TiNpTlCl6 [P-31c, no. 163]
functional: r2SCAN+U
magnitude of the Np spin magnetic moment with spin-orbit coupling: 3.57 μ_B
magnitude of the Ti spin magnetic moment with spin-orbit coupling: 1.57 μ_B

Ni2In-type GaPtMn
functional: r2SCAN meta-GGA
magnitude of the Mn spin magnetic moment with spin-orbit coupling: 4.02 μ_B
net spin magnetisation including spin-orbit coupling: 4.01 μB per formula unit

U2TiS5 [Pnma]
functional: r2SCAN meta-GGA
magnitude of the U spin magnetic moment with spin-orbit coupling: 2.28 μ_B
magnitude of the Ti spin magnetic moment with spin-orbit coupling: 0.45 μ_B
net spin magnetisation including spin-orbit coupling: 5.75 μB per formula unit

Bi2NiFeTi2 [I-42d, no. 122]
functional: r2SCAN meta-GGA
magnitude of the Ti spin magnetic moment with spin-orbit coupling: 0.64 μ_B
magnitude of the Fe spin magnetic moment with spin-orbit coupling: 1.57 μ_B

MnFeSn4 [I4/mcm]
functional: r2SCAN meta-GGA
magnitude of the Mn spin magnetic moment with spin-orbit coupling: 3.82 μ_B
magnitude of the Fe spin magnetic moment with spin-orbit coupling: 2.38 μ_B

NpPb2Li3Se6 [C2/m, no. 12]
functional: r2SCAN+rVV10
magnitude of the Np spin magnetic moment with spin-orbit coupling: 2.84 μ_B

Al2CuPt2NiTi2 [P-4m2, no. 115]
functional: r2SCAN meta-GGA
magnitude of the Ni spin magnetic moment with spin-orbit coupling: 0.37 μ_B

OsLu2LiO6 [P21/c, no. 14]
functional: r2SCAN meta-GGA
magnitude of the Os spin magnetic moment with spin-orbit coupling: 1.30 μ_B

CrMn2Tl3Se6 [C2/m, no. 12]
functional: r2SCAN meta-GGA
magnitude of the Mn spin magnetic moment with spin-orbit coupling: 4.07 μ_B
magnitude of the Cr spin magnetic moment with spin-orbit coupling: 3.03 μ_B
net spin magnetisation including spin-orbit coupling: 11.18 μB per formula unit

PuPb4Te5 [I4/mmm, no. 139]
functional: r2SCAN+rVV10
magnitude of the Pu spin magnetic moment with spin-orbit coupling: 5.19 μ_B
net spin magnetisation including spin-orbit coupling: 5.56 μB per formula unit

CoHf2 [I4/mcm, no. 140]
functional: r2SCAN meta-GGA
magnitude of the Co spin magnetic moment with spin-orbit coupling: 0.73 μ_B

HfAmSrBaO6 [P-1, no. 2]
functional: r2SCAN meta-GGA
magnitude of the Am spin magnetic moment with spin-orbit coupling: 4.35 μ_B
net spin magnetisation including spin-orbit coupling: 4.83 μB per formula unit

CmPo2O5Br [I4/mmm]
functional: r2SCAN meta-GGA
magnitude of the Cm spin magnetic moment with spin-orbit coupling: 6.48 μ_B

PuBiRb2O6 [Fm-3m, no. 225]
functional: r2SCAN meta-GGA
magnitude of the Pu spin magnetic moment with spin-orbit coupling: 1.19 μ_B

BiCu3O8Se2Cl [Pmmn, no. 59]
functional: r2SCAN+U+rVV10
magnitude of the Cu spin magnetic moment with spin-orbit coupling: 0.70 μ_B
net spin magnetisation including spin-orbit coupling: 2.99 μB per formula unit

Np2AuI8 [P-1, no. 2]
functional: r2SCAN+rVV10
magnitude of the Np spin magnetic moment with spin-orbit coupling: 3.34 μ_B
net spin magnetisation including spin-orbit coupling: 6.78 μB per formula unit